DFT results

r²SCAN+rVV10 run on bcc Mo(100)/tetragonal PtS(101) (remark: this method failed a lab check: work of separation) finished: interfacial work of separation = 3.30 J/m²
r²SCAN+rVV10 run on tetragonal MnIr(112)/tetragonal PaAs2(001) finished: interfacial work of separation = 2.73 J/m², shortest nearest-neighbor distance across the interface = 2.49 Å, work function difference (MnIr minus PaAs2) = -0.31 eV
r²SCAN+rVV10 run on Pnma SnSe(100) on I41/amd NbBO4(110) finished: interfacial work of separation = 0.268 J/m², shortest nearest-neighbor distance across the interface = 2.94 Å, interfacial dipole shift = -1.29 eV
r²SCAN+rVV10 run on rhombohedral PdCoO2(01-12)/2H-AgAlO2(10-10) (remark: this method failed a lab check: work of separation) finished: interfacial work of separation = 1.59 J/m²
r²SCAN+rVV10 run on marcasite-type CuSe2(101)/cubic TiN(100) finished: interfacial work of separation = 1.22 J/m², shortest nearest-neighbor distance across the interface = 2.67 Å, work function difference (CuSe2 minus TiN) = 2.33 eV
r²SCAN+rVV10 run on cubic La2Hf2O7(110)/monoclinic Zn2V2O7(021) finished: interfacial work of separation = 1.04 J/m², shortest nearest-neighbor distance across the interface = 1.74 Å, interfacial dipole shift = -1.02 eV
r²SCAN+rVV10 run on Pb(111) on TiSi(110) (FeB structure) finished: interfacial work of separation = 1.22 J/m², effective work of adhesion min(W_sep, 2γ_metal) = 0.93 J/m², Young contact angle θY = 0 °, metal–substrate distance = 2.11 Å
r²SCAN+rVV10 run on tetragonal ThOTe(001)/tetragonal ZnP2(001) finished: interfacial work of separation = 0.28 J/m², shortest nearest-neighbor distance across the interface = 3.28 Å, interfacial dipole shift = -0.15 eV
r²SCAN+rVV10 run on Rh(111) on V2O5(001) (shcherbinaite structure) (remark: this method failed a lab check: a work of adhesion's change between two substrates) finished: interfacial work of separation = 0.930 J/m², effective work of adhesion min(W_sep, 2γ_metal) = 0.933 J/m², Young contact angle θY = 131 °
r²SCAN+rVV10 run on fcc Cu(100)/cation-ordered rock-salt Li3NbO4(100) (remark: this method failed a lab check: work of separation) finished: interfacial work of separation = 0.685 J/m²
r²SCAN+rVV10 run on In(101)/LaInO3(100) (remark: this method failed a lab check: a work of adhesion's change between two substrates) finished: interfacial work of separation = 1.00 J/m², effective work of adhesion min(W_sep, 2γ_metal) = 1.00 J/m², Young contact angle θY = 21 °
r²SCAN+rVV10 run on monoclinic Pd5B2(100)/monoclinic Pt6Si5(001) finished: interfacial work of separation = 3.37 J/m², shortest nearest-neighbor distance across the interface = 2.27 Å, work function difference (Pd5B2 minus Pt6Si5) = -0.22 eV
r²SCAN+rVV10 run on cubic TiC(100)/cubic AlAs(110) (remark: this method failed a lab check: work of separation) finished: interfacial work of separation = 1.07 J/m²
r²SCAN+rVV10 run on cubic HfN(100)/cubic VH2(110) finished: interfacial work of separation = 2.56 J/m², shortest nearest-neighbor distance across the interface = 2.01 Å, work function difference (HfN minus VH2) = -1.74 eV
r²SCAN+rVV10 run on hexagonal Ru(10-11)/monoclinic ZrO2(110) (remark: this method failed a lab check: work of separation) finished: interfacial work of separation = 1.92 J/m²
r²SCAN+rVV10 run on Sr(001)/BaO-terminated BaZrO3(001) (remark: this method failed a lab check: a work of adhesion's change between two substrates) finished: interfacial work of separation = 0.85 J/m², effective work of adhesion min(W_sep, 2γ_metal) = 0.84 J/m², Young contact angle θY = 0 °
r²SCAN+rVV10 run on cubic HfO2(111)/trigonal La2O3(0001) finished: interfacial work of separation = 1.19 J/m², shortest nearest-neighbor distance across the interface = 2.01 Å, interfacial dipole shift = 0.42 eV
r²SCAN+rVV10 run on cubic SrF2(110)/cubic PbSe(100) finished: interfacial work of separation = 0.356 J/m², shortest nearest-neighbor distance across the interface = 2.76 Å, interfacial dipole shift = -0.859 eV
r²SCAN+rVV10 run on cubic HfN(100)/perovskite Ti3AlC(100) finished: interfacial work of separation = 3.18 J/m², shortest nearest-neighbor distance across the interface = 2.09 Å, work function difference (HfN minus Ti3AlC) = -2.20 eV
r²SCAN+rVV10 run on Pnma PtGe(001) on Imma Zn2SnO4(011) [spinel (111)] (remark: this method failed a lab check: work of separation) finished: interfacial work of separation = 1.87 J/m²
r²SCAN+rVV10 run on hexagonal CaAgAs(10-10)/hexagonal Li3P(0001) finished: interfacial work of separation = 1.36 J/m², shortest nearest-neighbor distance across the interface = 2.47 Å, interfacial dipole shift = 1.25 eV
r²SCAN+rVV10 run on rhombohedral GeSb2Te4(0001)/cubic GeTe(111) finished: interfacial work of separation = 0.49 J/m², shortest nearest-neighbor distance across the interface = 3.13 Å
r²SCAN+rVV10 run on orthorhombic ScSi(001)/orthorhombic TiSi(210) finished: interfacial work of separation = 2.15 J/m², shortest nearest-neighbor distance across the interface = 2.29 Å, work function difference (ScSi minus TiSi) = -0.815 eV
r²SCAN+rVV10 run on X1-La2SiO5(10-1)/zircon-type CaCrO4(101) finished: interfacial work of separation = 1.03 J/m², shortest nearest-neighbor distance across the interface = 2.22 Å, interfacial dipole shift = 1.56 eV
r²SCAN+rVV10 run on TiSi2(001) (Cmcm)/β-ThCl4(101) (remark: this method failed a lab check: work of separation) finished: interfacial work of separation = 0.615 J/m²
r²SCAN+rVV10 run on I41/amd Sn(100) on P63/mmc Mg(10-11) finished: interfacial work of separation = 1.32 J/m², shortest nearest-neighbor distance across the interface = 2.98 Å, work function difference (Sn minus Mg) = 0.215 eV
r²SCAN+rVV10 run on I4/mcm Ta5Ge3(110) on Fm-3m ThN(110) finished: interfacial work of separation = 3.44 J/m², shortest nearest-neighbor distance across the interface = 2.03 Å, work function difference (Ta5Ge3 minus ThN) = 1.10 eV
r²SCAN+rVV10 run on I41/amd In2S3(001) on Fm-3m CdO(100) finished: interfacial work of separation = 0.743 J/m², shortest nearest-neighbor distance across the interface = 2.30 Å, interfacial dipole shift = 1.42 eV
r²SCAN+rVV10 run on P4/mmm TiAlN2(001) [rock salt (100)] on P4mm BaTiO3(100) (remark: this method failed a lab check: work of separation) finished: interfacial work of separation = 4.14 J/m²
r²SCAN+rVV10 run on cubic LiCl(100)/cubic MgTe2(100) finished: interfacial work of separation = 0.226 J/m², shortest nearest-neighbor distance across the interface = 3.10 Å, interfacial dipole shift = 0.186 eV
r²SCAN+rVV10 run on P-3m1 BaMg2Bi2(0001) on P63/mmc WSe2(0001) finished: interfacial work of separation = 0.36 J/m², shortest nearest-neighbor distance across the interface = 3.00 Å
r²SCAN+rVV10 run on monoclinic Ta2Se3(10-1)/rhombohedral NaTlO2(10-14) (remark: this method failed a lab check: work of separation) finished: interfacial work of separation = 0.978 J/m²